formula	symmetry	system	theory	remark	result
La$_3$CoRu	P2$_1$/m, monoclinic	-	r2SCAN	-	Drude plasma energy ħΩ_p 1.94 eV; root-mean-square Fermi velocity 2.43 ×10⁵ m/s; electrical resistivity times electron MFP 33.9 ×10⁻¹⁶ Ω m²; minimum unscreened plasma frequency 1.50 eV; maximum plasma frequency 2.42 eV; resistivity × MFP along the best axis 23.4 ×10⁻¹⁶ Ω m²
Y$_3$InO$_6$	R$\bar{3}$, rhombohedral	O vacancy defect, 18f position, fractional coordinates 0.03, 0.21, 0.4, synthesis conditions most favouring the defect	r²SCAN with HSE06 band edges	further charges may be stable	ΔE$_f$(q = +2) with the Fermi energy at the VBM -3.31 eV; ΔE$_f$(q = +1) with the Fermi energy at the VBM -0.53 eV; ΔE$_f$(q = 0) with the Fermi energy at the VBM 2.53 eV